First-principles data

crystal; space group; theory; result
intermetallic Ti2Ni2Al; P42/mnm; r2SCAN; "bandwidth of hyperbolic dispersion 0.00 eV; mean ε2 over 800–2500 nm (interband only, no Drude term) 44"
platinum boride Pt2B; P63/mmc; r2SCAN; electronic DOS in a window of about ±0.4 eV centered on the Fermi energy 0.484 states/eV per atom